Computed values

Task: estimate the HSE result for FeC4O4·2H2O (space group R-3).
Answer: optical permittivity ε_opt 2.58, refractive index n 1.61, birefringence Δn 0.008, R (below Eg) 0.054 and αe 15.0 Å³ per formula unit

Task: estimate the HSE result for ZnFeGaO4 (space group Imma).
Answer: optical permittivity ε_opt 4.19, refractive index n 2.05, birefringence Δn 0.061, R (below Eg) 0.118 and αe 9.09 Å³ per formula unit

Task: estimate the HSE result for MgCd2S3 (space group Imm2).
Answer: optical permittivity ε_opt 4.61, refractive index n 2.15, birefringence Δn 0.007, R (below Eg) 0.133 and αe 19.1 Å³ per formula unit

Task: estimate the r²SCAN result for thiospinel ZnCo2S4.
Answer: optical permittivity ε_opt 12.0, ionic permittivity 0.82, refractive index n 3.47, birefringence Δn 0.000, R (below Eg) 0.305 and αe 20.6 Å³ per formula unit

Q: What does r²SCAN give for Ca2WN3 (space group P-1)?
A: The optical permittivity ε_opt is 6.12, the ionic permittivity is 8.82, the refractive index n is 2.47, the birefringence Δn is 0.287, the R (below Eg) is 0.180 and the αe is 13.8 Å³ per formula unit.

Task: estimate the r²SCAN+rVV10 and HSE06 result for ReOF4 (rhenium oxide tetrafluoride) (space group C2/c).
Answer: optical permittivity ε_opt 2.40, ionic permittivity 1.70, refractive index n 1.55, birefringence Δn 0.052, R (below Eg) 0.046 and αe 6.22 Å³ per formula unit

Q: What does r²SCAN give for Cu2In2TeS3 (space group C2)?
A: The optical permittivity ε_opt is 10.1, the ionic permittivity is 3.06, the refractive index n is 3.18, the birefringence Δn is 0.040, the R (below Eg) is 0.272 and the αe is 33.4 Å³ per formula unit.

Task: estimate the HSE result for MnTiV2O6 (space group P1).
Answer: optical permittivity ε_opt 5.44, refractive index n 2.33, birefringence Δn 0.116, R (below Eg) 0.160 and αe 15.0 Å³ per formula unit

Q: What does r²SCAN+U and HSE06 give for Co2VO3(PO4) (space group Cm)?
A: The optical permittivity ε_opt is 3.99, the ionic permittivity is 7.98, the refractive index n is 2.00, the birefringence Δn is 0.058, the R (below Eg) is 0.111 and the αe is 14.9 Å³ per formula unit.

Q: What does r²SCAN and r²SCAN+rVV10 give for Cs2WSe4 (space group Pnma)?
A: The optical permittivity ε_opt is 4.40, the ionic permittivity is 2.39, the refractive index n is 2.10, the birefringence Δn is 0.057, the R (below Eg) is 0.125 and the αe is 32.0 Å³ per formula unit.

Task: estimate the r²SCAN result for SrRh2(SeO3)4 (space group P2/m).
Answer: optical permittivity ε_opt 4.57, ionic permittivity 3.83, refractive index n 2.14, birefringence Δn 0.148, R (below Eg) 0.132 and αe 34.4 Å³ per formula unit

Q: What does HSE give for ZnGeTeO6 (space group P312)?
A: The optical permittivity ε_opt is 3.71, the refractive index n is 1.93, the birefringence Δn is 0.155, the R (below Eg) is 0.100 and the αe is 11.0 Å³ per formula unit.